Calculated properties

## SeS (#1)
r2SCAN+rVV10 results
cell volume V (6 atoms): 154.3 Å³

## Mo-Pt compound MoPt$_2$ (#71)
EAM (force field) results
cell volume (6 atoms): 92.40 Å³

## BaAlNbO$_5$ (barium aluminum niobium oxide) (#15)
PBEsol results
cell volume V (32 atoms): 449.4 Å³
volume per atom: 14.04 Å³

## HgCdP$_8$ (mercury cadmium phosphide) (#2)
r2SCANh results
cell volume V: 210.3 Å³
number of formula units Z: 1
volume per atom: 21.03 Å³

## Li2SiSrTe4 (I-42m)
r2SCAN+rVV10 results
unit cell volume (16 atoms): 474.2 Å³
volume per atom: 29.64 Å³

## CaYSe$_2$ (calcium yttrium selenide) (#194)
MS0 results
unit cell volume (8 atoms): 202.3 Å³

## BaZrTi$_2$O$_7$ (barium zirconium titanium oxide) (#5)
revTPSS results
volume of the unit cell: 341.6 Å³
number of formula units Z: 2

## cubic K2SiF6 (Fm-3m)
MACE-MPA-0+D3(BJ) (machine-learned potential) results
conventional cell volume: 537.6 Å³
number of formula units Z: 4
volume per atom: 14.93 Å³

## ZrV$_3$CN$_3$ (#38)
TM results
volume of the conventional unit cell (16 atoms): 155.0 Å³

## AcCuTeO6 (P312)
r2SCAN results
unit cell volume (9 atoms): 125.3 Å³
volume per atom: 13.92 Å³

## Fe$_2$SiGe (#123)
HSE06 results
unit-cell volume: 42.69 Å³
number of formula units Z: 1

## Ni-Cu-Sn compound Ni$_2$CuSn (#47)
HSEsol+SOC results
unit cell volume: 202.0 Å³
number of formula units Z: 4
volume per atom: 12.62 Å³

## bct Sn (#139)
r2SCAN results
unit cell volume: 54.27 Å³
number of atoms in the cell: 2

## NaCu3ZrTe4 (P-43m)
r2SCAN+rVV10 results
conventional cell volume: 252.5 Å³
number of formula units Z: 1

## SiSn (Pmm2)
PET-OMat-S (machine-learned potential) results
unit cell volume: 222.6 Å³
number of formula units Z: 4

## Ba-Sr-Ca compound Ba$_2$SrCa (#216)
r2SCAN results
volume of the unit cell: 896.3 Å³
number of formula units Z: 4

## FeZrTe2 (Pmna)
r2SCAN+rVV10 results
conventional cell volume (16 atoms): 410.2 Å³

## RbTa$_2$N$_3$ (rubidium tantalum nitride) (#164)
r2SCAN results
cell volume: 79.38 Å³
number of formula units Z: 1

## Fe$_4$Pt$_4$Pd$_2$Mn$_5$Ni (#10)
PBEsol results
remark: not the ground state
volume of the unit cell (Z = 1): 211.6 Å³

## MoPtSi (I4mm)
PBEsol results
cell volume (6 atoms): 84.90 Å³

## Sn$_{27}$O$_{52}$ (tin oxide) (#10)
r2SCAN results
unit-cell volume: 1036 Å³
number of formula units Z: 1
volume per atom: 13.12 Å³

## Cu2Se (P4212)
r2SCAN+rVV10 results
unit-cell volume: 107.2 Å³
number of formula units Z: 2

## Zr$_4$HfSiN$_2$ (#187)
LDA results
unit-cell volume (8 atoms): 127.4 Å³

## HfSn$_3$Si$_2$Ge$_2$O$_{16}$ (#25)
MACE-MPA-0 (machine-learned potential) results
volume of the unit cell (Z = 1): 255.7 Å³

## AlB$_3$N$_2$P$_2$ (#44)
r2SCAN results
unit-cell volume: 220.6 Å³
number of formula units Z: 2

## Ni$_3$PdSb$_3$ (nickel palladium antimonide) (#186)
r2SCAN results
unit cell volume: 241.2 Å³
number of atoms in the cell: 14

## In (#221)
PBEsol results
cell volume (1 atom): 27.50 Å³
volume per atom: 27.50 Å³

## lanthanum scandium tantalum sulfide LaScTa2S8 (Cm)
r2SCAN results
volume of the conventional unit cell (24 atoms): 581.8 Å³

## Ca$_3$Au$_2$Hg$_2$Sb$_4$ (calcium gold mercury antimonide) (#164)
PET-OMAD-S (machine-learned potential) results
cell volume: 285.5 Å³
number of atoms in the cell: 11

## Ca-Mg-Ni-Sn compound CaMgNiSn (#216)
PBE results
volume of the conventional unit cell (Z = 4): 316.5 Å³

## Mo2TiCrN4 (P2/m)
PBE results
unit cell volume: 77.44 Å³
number of formula units Z: 1

## TiNb$_3$N$_2$ (titanium niobium nitride) (#44)
r2SCAN results
unit-cell volume: 160.0 Å³
number of formula units Z: 2
volume per atom: 13.34 Å³